Simulation summary

- InTaN in P3̄m1, no. 164: DFT (r2SCAN) magnetic moment per formula unit 0.00 μB
- Gd₇InNb₈O₃₂ in C2, no. 5: DFT (r2SCAN) (remark: the magnetic order is undecided) magnetic moment per formula unit 7.00 μB
- PtCuO₄ in I4₁md, no. 109: DFT (r2SCAN) magnetic moment per formula unit 1.81 μB
- Ca₃Co₂Ga₉ in Immm, no. 71: DFT (r2SCAN) magnetic moment per formula unit 0.00 μB
- AuCu3-type GdSn₃: LDA (VWN) (remark: not the ground state) magnetic moment per formula unit 6.75 μB
- Ba₆Rh₂Ag in P3̄1m, no. 162: r2SCAN+rVV10 magnetic moment per formula unit 0.00 μB
- YBiO2Cl2 in P4/nmm: r2SCAN+D4 magnetic moment per formula unit 0.00 μB
- Mn2FeAs in F-43m: BEEF-vdW (remark: doubtful; other calculations of this phase find no net moment) magnetic moment per formula unit 3.00 μB